First-principles data

Crystal  Symmetry  Functional  D_calc [g/cm^3]  Density of states at the Fermi level [per eV per atom]
Ni3Be2Si2  R-3m  GGA-PBEsol  5.71  0.29
CuRhRuZr  F-43m  LDA  10.42  1.01